{"formula": "LaOBr(001) [P4/nmm]/MoSe₂ monolayer", "xc": "r²SCAN+rVV10", "remark": "this method missed its lab check", "clamped-ion relative permittivity of the film in the thickness direction": 4.27}